DFT results

At the r2SCAN level, YGaF6 (Fm-3m) shows a ratio of bulk to shear moduli (K/G) of 2.42, a compressional wave velocity of 6.68 km/s, a transverse acoustic velocity of 3.45 km/s, an average sound velocity of 3.86 km/s, a Debye temperature TD of 450 K and a minimum lattice contribution to the thermal conductivity of 1.2 W m-1 K-1. According to r2SCAN, rhombohedral Zr4P3S (No. 166) (remark: metallic, and in good metals electrons carry most of the heat) has a ratio of bulk to shear moduli (K/G) of 1.74, a compressional wave velocity of 6.48 km/s, a transverse acoustic velocity of 3.69 km/s, an average sound velocity of 4.11 km/s, a Debye temperature TD of 462 K and a minimum lattice contribution to the thermal conductivity of 1.1 W m-1 K-1.